DFT results

Formula & Space group & Method & Real part of the dielectric function at 633 nm & ε$_{2}$ at 633 nm \\
\hline
monoclinic Ag$_{3}$Zn$_{2}$Ga$_{2}$ & C2/m, #12 & r2SCAN & -23 & 20 \\
cubic NiRh$_{5}$Se$_{8}$ & F$\bar{4}$3m, #216 & r2SCAN & 5.7 & 18 \\
Sc2NiPt & P4/mmm & r2SCAN & -3.8 & 7.4 \\
tetragonal Rh$_{5}$IrPt$_{4}$ & P4/mmm, #123 & r2SCAN & -31 & 28 \\
orthorhombic Lu$_{3}$Cu$_{4}$Ge$_{4}$ & Immm, #71 & r2SCAN & 6.5 & 19 \\
monoclinic Y$_{6}$BiSe$_{5}$ & C2/m, #12 & r2SCAN+rVV10 & -1.7 & 3.1 \\
orthorhombic Hf$_{3}$Pd & Cmcm, #63 & r2SCAN & -0.90 & 26 \\
monoclinic La$_{4}$Ni$_{2}$Cu$_{5}$ & P2/m, #10 & r2SCAN & -4.8 & 18 \\
rhombohedral Ca$_{3}$Ag$_{8}$Sn & R3m, #160 & r2SCAN & -12 & 14 \\
monoclinic CaY$_{2}$ZrAs$_{4}$ & P2/m, #10 & r2SCAN & 8.7 & 12 \\
hexagonal Sc$_{6}$OsTe$_{2}$ & P$\bar{6}$2m, #189 & r2SCAN & -3.8 & 14 \\
tetragonal La$_{2}$AgZn$_{3}$Sn$_{4}$ & P$\bar{4}$m2, #115 & r2SCAN & -1.6 & 25 \\